Q: What does r2SCAN+U give for CrO2 [Pnma]?
A: The DOS(EF) is 0.14 per eV per atom.

Task: estimate the MS2 result for MoIr3 [P63/mmc] (+1.2% (11-20) biaxial strain).
Answer: computed bandgap energy 0.00 eV

Q: What does r²SCAN give for Ti2FeIrSb2 [R3m]?
A: The size of the spin moment per iron atom with spin-orbit interaction included is 1.89 μ_B and the net spin moment with SOC is 0.94 μB per formula unit.

Task: estimate the r2SCAN+U result for Ba3MgW2O9 [C2].
Answer: magnetic moment 0.00 Bohr magnetons per atom

Task: estimate the r²SCAN result for CaPt4In2Sn [R-3m] (remark: doubtful: it relaxed to a cell whose proportions differ from the given one's by over 8%).
Answer: atomic volume 19.5 A^3/atom

Task: estimate the r²SCAN result for Pd2AuBi [P4/mmm].
Answer: modulus of the bismuth nuclear quadrupole coupling e²Qq/h 91.0 MHz and highest zero-field quadrupole resonance frequency of the Bi nuclei 15.2 MHz

Task: estimate the r²SCAN result for Al2PAs [R3m] (+2.25% (0001) biaxial strain).
Answer: E_strain 12.32 meV atom⁻¹ and ⟨σ∥⟩ (tension positive) 3.933 GPa

Q: What does r²SCAN give for Tm3Co2Ge4 [C2/m]?
A: The bulk modulus B0 is 104 GPa.

Task: estimate the r²SCAN result for SrPbF6 [R-3m] (remark: doubtful).
Answer: hole effective mass mh* harmonically averaged over directions 2.836 mₑ

Task: estimate the r2SCAN+rVV10 result for C4H14N2O11S2U [C2/c].
Answer: effective mass of holes in the c direction 5.7 mₑ and mh* (∥ b) 20 mₑ

Q: What does r²SCAN give for LaScPt2 [R-3m]?
A: The C11 is 155 GPa, the C12 is 81.9 GPa, the C13 is 76.9 GPa, the C33 is 97.0 GPa, the C44 is 36.4 GPa and the C14 is -2.3 GPa.

Task: estimate the MS0 result for Zr2CO [R-3m] (under an applied pressure of 6 GPa).
Answer: atomic volume 12.3 A^3/atom

Q: What does r²SCAN give for NaCuZrTeSe2 [Cmcm]?
A: The absorptive part of the interband relative permittivity at 0.5 eV is 1.3, the absorptive part of the interband relative permittivity at 0.75 eV is 1.1, the absorptive part of the interband relative permittivity at 1 eV is 2.1, the absorptive part of the interband relative permittivity at 1.25 eV is 2.7, the absorptive part of the interband relative permittivity at 1.5 eV is 4.7 and the absorptive part of the interband relative permittivity at 2 eV is 9.2.

Task: estimate the r2SCAN + SOC result for holes in Cd3Te2S [P3m1] (remark: The undoped crystal's own electrons and holes change the coefficient by 10 μV/K or more up to 10¹⁸ per cm³ at 600 K and up to 10¹⁹ at 900 K, and the second set's often at heavier doping and lower temperature too. Those values, of which some even have their sign reversed, hang on the gap, and on giving electrons and holes the same relaxation time. r2SCAN usually makes a gap too narrow. HSE06 gives these bands a gap of 0.70 eV).
Answer: peak thermoelectric power factor per relaxation time at 600 K for a thermopower magnitude of 100 μV/K or more 7.2 ×10¹⁰ W/(m K² s) and peak thermoelectric power factor per relaxation time at 900 K for a thermopower magnitude of 100 μV/K or more 15 ×10¹⁰ W/(m K² s)

Task: estimate the r²SCAN result for HfRuC [P-62m].
Answer: position of the reflectivity dip 700 nm and reflectance at the dip 45 %

Task: estimate the optB86b-vdW result for SrCaIr2Fe2Sn4 [C222] (remark: not the ground state; doubtful: it includes the strain energy of another functional's geometry).
Answer: ΔEf -0.21 eV/atom